Simulation summary

[PBEsol+DMFT at 600 K, paramagnetic] ScTi3N4 [Cmmm]: DFT+DMFT mass enhancement factor = 1.18, Sommerfeld constant per formula unit calculated within DMFT = 8.7 mJ/(mol K²), equal-time local moment from DMFT = 1.421 μ_B, DMFT persistent local moment = 0.10 μ_B, DMFT gap in the paramagnetic phase = 0.0 eV